Computed values

NiCrTe4 [C2/m, #12]
functional: r2SCAN+rVV10
exfoliation energy: 26.2 meV/Å²
exfoliation energy: 113 meV/atom
exfoliation energy without relaxing the layer: 34.1 meV/Å²
exfoliation energy from a better stacking: 28.4 meV/Å²
layer states at Fermi level: 0.21 per eV per atom

PtPdNi2Si2 [P4mm, #99], -0.8% strain applied along the [001] axis
functional: LAK
volume: 13 Å³ per atom

AlVO3 [R-3, #148]
functional: spin-polarised G0W0 from HSE06 (with r2SCAN+U's spin-orbit coupling added)
splitting of the conduction edge between the spins by G0W0 from HSE06 with spin-orbit coupling: 0.00 eV
band gap by G0W0 from HSE06 with spin-orbit coupling: 3.43 eV
margin from the conduction edge up to the lowest empty d level by G0W0 from HSE06 with spin-orbit coupling: 0.00 eV

a-Sc2O3, copper interstitial (Cu_i), arithmetic mean over sites
functional: r2SCAN
remark: the same calculation in HSE06 failed its lab check; a learned potential made the glass
transition level above valence band (+2/+1): 1.47 eV
transition level above valence band (+1/0): 3.66 eV
transition level above valence band (0/-1): 3.17 eV
transition level above valence band (+1/-1): 3.42 eV

NaMg2CoH8 [P-3m1, #164]
functional: r2SCAN
electron density of states mass: 1.6 m_e
effective density of conduction states at 300 K: 5.1e+19 per cm³
distance to the next conduction band: 2.06 eV
hole mass: 1.8 m_e
hole density of states mass: 2.0 m_e
effective density of valence states at 300 K: 7.2e+19 per cm³

Fe4O5F3 [P1, #1]
functional: r2SCAN+U
hole mass (along b): 1.9 m_e
hole mass (at 23° from [10−1]): 22 m_e

Ba5Si2N6 [P212121], (001) surface, ending in Ba over BaN
functional: r2SCAN
remark: The ionisation energy lies outside the usual range, so it may be wrong
calculated gap at face: 0.29 eV

Ni2CoIn3 [Cmmm]
functional: PBEsol
lowest optical phonon at the zone centre (negative if imaginary): 79.15 cm⁻¹
electron-phonon coupling constant λ: 0.186
electrons' mean free path at 300 K: 12.38 nm